Calculated properties

1. rhombohedral Cu$_3$Hg$_2$S$_3$Te$_2$ (space group R3m): HSE06 density of states within about 0.2 eV of the Fermi level 0.465 states/eV per atom
2. monoclinic AuPd$_2$ (space group C2/c): r²SCAN density 14.3 g/cm³
3. F-43m CdTe(111)B on C2/c Lu2SiO5(11-1): r²SCAN+rVV10 work of separation 0.85 J/m², shortest distance across 2.21 Å, interface dipole 1.18 eV
4. tetragonal AlMo$_2$V$_5$ (space group I4/mmm): r²SCAN energy of formation -0.16 eV/atom